compound	space group	functional	result
NaSrP	P-62m	LAK	cell volume V 228.5 Å³; number of atoms in the cell 9; volume per atom 25.39 Å³
Cd3Hg3Se5Te	P3m1	Stillinger-Weber (force field)	cell volume V 345.5 Å³; number of atoms in the cell 12; volume per atom 28.79 Å³
PbMgF4	Cmc21	r2SCAN+rVV10	cell volume V (24 atoms) 318.7 Å³
HfZrMoIr	P4mm	DFT-PBEsol	cell volume V (Z = 1) 69.94 Å³
PtCoAl2	Fm-3m	DFT (LDA)	cell volume V 202.1 Å³; number of atoms in the cell 16
MnRuPtNi9	P4mm	DFT-PBEsol	cell volume V 134.3 Å³; number of formula units Z 1
Sc4As3Se	Pm-3m	DFT (LDA)	cell volume V 153.7 Å³; number of formula units Z 1; volume per atom 19.21 Å³
Pb3Ge5	Pmm2	PET-MAD-S 1.6 (machine-learned potential)	cell volume V 236.8 Å³; number of formula units Z 1; volume per atom 29.60 Å³
Zn3Al2O6	R3m	DFT-PBEsol	cell volume V (hexagonal axes) 346.9 Å³; number of formula units Z 3
TbPd5Ga2	I4/mmm	DFT-r2SCAN	cell volume V (16 atoms) 253.3 Å³; volume per atom 15.83 Å³
Ta2NbSiC4	P3m1	DFT-PBEsol	cell volume V 103.9 Å³; number of formula units Z 1
Hf4Si2CN	P-3m1	r2SCAN+SOC	cell volume V 120.6 Å³; number of atoms in the cell 8; volume per atom 15.07 Å³
ordered Cd0.5Zn0.5Se0.5Te0.5	Pmm2	DFT-PBEsol	cell volume V 111.2 Å³; number of atoms in the cell 4
LuRuIn5	P4/mmm	DFT-HSE06	cell volume V (Z = 1) 157.3 Å³; volume per atom 22.47 Å³
SrAs3 (strontium triarsenide)	C2/m	r2SCAN+rVV10	cell volume V (16 atoms) 399.7 Å³
HfAgCu	P4/nmm	DFT-r2SCAN	cell volume V 99.98 Å³; number of atoms in the cell 6